First-principles data

Within r2SCAN, Co3Ni3In2 (#160) is found to have a unit cell volume (hexagonal axes) of 314.4 Å³ and a number of atoms in the cell of 24. zinc-blende CdTe (F-43m) was studied in r2SCAN (remark: doubtful), where its cell volume (Z = 4) equals 282.1 Å³ and its volume per atom equals 35.26 Å³. Sc6ZnHg2Al3 (Cmmm) was studied in PET-OMAD-S (machine-learned potential), where its unit cell volume equals 466.3 Å³, its number of atoms in the cell equals 24 and its volume per atom equals 19.43 Å³. bismuth oxysulfide (Bi2O2S) (#58) was studied in r2SCAN, where its unit cell volume equals 180.6 Å³ and its number of formula units Z equals 2. In7NP3As3 (#160) was studied in PBEsol, where its unit cell volume (hexagonal axes) equals 1052 Å³ and its number of formula units Z equals 3. Within PBEsol, Ti2NbN3 (#139) is found to have a unit cell volume (Z = 2) of 116.9 Å³. Sn2NbVO8F2 (#8) was studied in PBEsol, where its unit cell volume (28 atoms) equals 450.4 Å³. Ca2Ce4HfN8 (#139) was studied in r2SCAN, where its unit cell volume (Z = 2) equals 473.1 Å³. Mg3GeO (#221) was studied in vdW-DF2, where its cell volume V equals 78.44 Å³ and its number of formula units Z equals 1. Within MACE-MPA-0+D3(BJ) (machine-learned potential), SrLaZnSbO6 (#216) is found to have a unit cell volume (40 atoms) of 513.2 Å³. Zn3GeTe (Pmmm) was studied in LDA, where its unit-cell volume (Z = 1) equals 105.1 Å³. Ca3MnO4 (#12) was studied in r2SCAN+U, where its unit cell volume equals 208.5 Å³, its number of atoms in the cell equals 16 and its volume per atom equals 13.03 Å³.